First-principles data

r2SCAN+rVV10 predicts that W<sub>2</sub>Mo<sub>4</sub>CoRu<sub>3</sub> (space group Amm2) has a unit-cell volume (Z = 2) of 295.3 Å³ and a volume per atom of 14.77 Å³.
DFT-r2SCAN gives Er<sub>5</sub>P<sub>4</sub>S (space group I4/m) a volume of the conventional unit cell of 432.8 Å³, a number of atoms in the cell of 20 and a volume per atom of 21.64 Å³.
r2SCAN+U predicts that KMn<sub>5</sub>(SeO<sub>3</sub>)<sub>6</sub> (space group C2/c) has a cell volume V of 1750 Å³, a number of formula units Z of 4 and a volume per atom of 14.58 Å³.
MACE-MPA-0 (machine-learned potential) predicts that ordered PbSe<sub>0.5</sub>Te<sub>0.5</sub> (space group P4/mmm) has a volume of the unit cell of 132.1 Å³ and a number of atoms in the cell of 4.
r2SCAN+rVV10 gives LaNi<sub>2</sub>Au<sub>3</sub>Sb<sub>4</sub> (space group P2<sub>1</sub>/m) a unit-cell volume (80 atoms) of 1679 Å³.
r2SCAN+D3(BJ)-ATM predicts that Sc<sub>2</sub>TiB<sub>6</sub> (space group P6/mmm) has a unit-cell volume (Z = 1) of 84.79 Å³ and a volume per atom of 9.421 Å³.
DFT-PBE gives diindium monoxide (In<sub>2</sub>O) (space group Pn-3m) a unit-cell volume of 132.8 Å³, a number of atoms in the cell of 6 and a volume per atom of 22.14 Å³.
DFT-r2SCAN predicts that Nb<sub>2</sub>V<sub>3</sub>Fe (space group P6<sub>3</sub>/mmc) has a volume of the unit cell of 173.7 Å³ and a number of atoms in the cell of 12.